Simulation summary

PBEsol run on Ti6N2O [P-31m] finished: volume of the unit cell = 108.2 Å³, number of atoms in the cell = 9
PBEsol run on Ag₂SrBaSe₃ [Cm] finished: unit-cell volume = 729.2 Å³, number of formula units Z = 4
MACE-MPA-0 (machine-learned potential) run on Mo₂Ta₂CN [I4̄m2] finished: unit cell volume (Z = 2) = 152.3 Å³
PBE run on Fe₂OF₃ [Cmcm] (remark: not the ground state; doubtful: the cells may be in different spin or electronic states, so their differences needn't come from the stated change) finished: volume of the unit cell = 290.0 Å³, number of formula units Z = 4
r²SCAN run on Mg4ZnS5 [R3m] finished: volume of the unit cell (hexagonal axes) = 661.2 Å³, number of formula units Z = 3
r²SCAN run on LuLiCl₄ [I4₁/a] finished: cell volume (Z = 4) = 522.3 Å³
GFN1-xTB (tight binding) run on Al₂GaBAs₄ [P3m1] finished: volume of the unit cell = 160.3 Å³, number of atoms in the cell = 8
r²SCAN run on Ba2LaAg2 [Pmma] finished: unit cell volume = 2936 Å³, number of atoms in the cell = 80
r²SCAN run on AlGaO₃ [R3̄] finished: conventional cell volume (hexagonal axes, 30 atoms) = 271.8 Å³
PBEsol run on Ag4CuIn5 [P3m1] finished: cell volume (10 atoms) = 196.2 Å³
PBEsol run on RbV2O5 [Pmmn] finished: conventional cell volume = 245.9 Å³, number of formula units Z = 2
mBEEF run on InRuSc₂ [P4/mmm] finished: unit cell volume = 77.47 Å³, number of formula units Z = 1, volume per atom = 19.37 Å³